Simulation summary

With DFT-PBE, we obtain for monoclinic Co3Nb2MgSb3 in Cc a total spin moment of 0.00 μB/formula unit. Calculations on trigonal TiBe3MgB3P3O18 in P31c with DFT-HSE06 yield a magnetic moment per formula unit of 0.00 μB. With DFT-r2SCAN, we obtain for orthorhombic SnIn2MgN4 in Pmn21 a magnetic moment per formula unit of 0.00 μB. Calculations on LaBi2ScO6 in P4/mmm with r²SCAN+rVV10 yield a total spin moment of 0.00 μB/formula unit. With optB86b-vdW+U, we obtain for rhombohedral NiRbP3O9 in R3 (remark: another spin order may be lower) a magnetic moment per formula unit of 2.00 μB. Calculations on Ti3CO2 in Immm with DFT-PBE yield a net magnetic moment of 0.00 μB/formula unit. Calculations on orthorhombic CrCa3N3 in Cmcm with DFT-r2SCAN yield a net magnetic moment of 0.00 μB per formula unit. Calculations on hexagonal CoFeP in P-62m with DFT-r2SCAN (remark: the magnetic order is undecided) yield a net moment of 2.22 μB/formula unit.